Calculated properties

* Mg₃Bi₂ (magnesium bismuthide), slab cut parallel to the (0001) plane, about 14 Å thick: HSE06 hybrid DFT ionization potential 5.37 eV
* Rb2NbF6 (P-3m1), (10-10) surface, ending in RbF over 2 F, from the bulk band edges: HSE06 hybrid DFT surface ionization energy 3.44 eV
* scheelite-type calcium molybdate (I4₁/a), (112) surface, terminated by O over O, from the bulk band edges: r2SCAN meta-GGA surface ionization energy 7.76 eV
* Fr₂NaAlCl₆ (Fm3̄m), (110) surface, 10.9 Å film: r2SCAN meta-GGA surface ionization energy 6.77 eV
* Hg3BeSe4 (P-43m), (100) surface: r2SCAN meta-GGA surface ionization energy 5.48 eV
* La₂CuFeO₆ (R3̄), (112̄0) surface: r2SCAN meta-GGA surface ionization energy 5.30 eV
* Ba₂Mg₁₂Sn₇ (P3̄), (101̄0) surface, terminated by Mg over MgSn, from the bulk band edges: r2SCAN meta-GGA surface ionization energy 3.83 eV
* InCu₃O₂ (Cmce), (110) surface, 11.4 Å film: GGA-PBEsol surface ionization energy 4.50 eV
* Al₇BN₈ (Cm), (021) surface, terminated by Al₃BN₄ over Al₄N₃, from the bulk band edges: HSE06 hybrid DFT surface ionization energy 7.37 eV
* MgNi₂O₄ (I4₁/a), (110) surface, terminated by half a layer of Mg over O, from the bulk band edges: HSE06 hybrid DFT surface ionization energy 6.20 eV
* SrTi(BO₃)₂ (R3̄), (101̄4) surface, terminated by O over O and B, from the bulk band edges: HSE06 hybrid DFT surface ionization energy 7.92 eV
* CsNaPH (P3m1), (112̄0) surface, 15.2 Å film: GGA-PBEsol surface ionization energy 2.92 eV
* SrCuF4 (I4/mcm), (101) surface, ending in F over Sr, from the bulk band edges: r2SCAN meta-GGA surface ionization energy 5.87 eV
* CdZn₄SeTe₄ (Imm2), (100) surface, 8.6 Å film: r2SCAN meta-GGA surface ionization energy 5.59 eV
* orthorhombic KCdF3 (Pnma), (001) surface, ending in 2 F over F, from the bulk band edges: HSE06 hybrid DFT surface ionization energy 8.35 eV
* BaBiS₂F (P4/nmm), (100) surface, 6.3 Å film: vdW-DF3-opt1 surface ionization energy 4.44 eV
* monoclinic aluminum niobate, (100) surface, terminated by O over Nb, from the bulk band edges: HSE06 hybrid DFT surface ionization energy 11.25 eV
* Fe₁₁O₁₂ (P1̄), (010) surface, terminated by Fe₃O₄ over Fe₄O₃, from the bulk band edges: r²SCAN+U surface ionization energy 4.56 eV
* SbAsO₄ (P2₁/m), (011) surface, terminated by Sb over O and 2 O, from the bulk band edges: HSE06 hybrid DFT surface ionization energy 6.05 eV
* Sr6SeTe5 (C2/m), (010) surface, 6.9 Å film: HSE06 hybrid DFT surface ionization energy 4.32 eV
* ZnNiPdF₆ (P3̄1c), (101̄2) surface, terminated by 2 F over 2 F and ZnNi, from the bulk band edges: r²SCAN+U surface ionization energy 7.41 eV
* GaAl₃Sb₄ (P4̄3m), (100) surface, terminated by half a layer of Al over 2 Sb, from the bulk band edges: r²SCAN+rVV10 surface ionization energy 4.60 eV
* MgCN₂ (magnesium cyanamide) (P6₃/mmc), (101̄2) surface, terminated by N over C, from the bulk band edges: HSE06 hybrid DFT surface ionization energy 6.69 eV
* MnF₅ (P2₁), (021) surface, terminated by F over half a layer of F, F, F (out of MnF), half a layer of F, Mn, half a layer of F, F, MnF₃ (out of MnF₄) and F, from the bulk band edges: HSE06 hybrid DFT (remark: The electron affinity lies outside the usual range, so it may be wrong) surface ionization energy 11.43 eV
* WMo₂Se₄Te₂, substitutional Bi impurity at the Se site (site 2 of 4) in a sheet, 1 in 12: GGA-PBEsol (remark: doubtful) ionization potential 5.19 eV
* CaLaAgTe₃ (P2₁/m), (010) surface, 6.5 Å film: GGA-PBEsol surface ionization energy 4.57 eV
* ScAgTe₂O₈ (Cmmm), (010) surface, 10.7 Å film: mBEEF surface ionization energy 6.06 eV
* AlO(NO₃) (F4̄3m), (100) surface: r2SCAN meta-GGA surface ionization energy 7.55 eV
* Cu2ZnGeSe2S2 (Fmm2), (111) surface, ending in half a plane of Zn over S, from the bulk band edges: HSE06 hybrid DFT surface ionization energy 5.90 eV
* AgNbO(SeO₃)₂ (Cmcm), (110) surface, terminated by O over half a layer of Ag, Se and 3 O, from the bulk band edges: r²SCAN+rVV10 surface ionization energy 6.10 eV
* Ag₇PS₆ (P2₁3), (100) surface, terminated by AgS (out of Ag₂S) over Ag (out of Ag₂S), Ag, Ag, 4 S, Ag, S, Ag, Ag, 2 P, Ag, Ag, S, Ag, 4 S, Ag, Ag, Ag₂S and Ag₂S, from the bulk band edges: HSE06 hybrid DFT surface ionization energy 6.19 eV
* Bi2HgSe4 (R-3m), (0001) surface: r²SCAN+rVV10 surface ionization energy 5.94 eV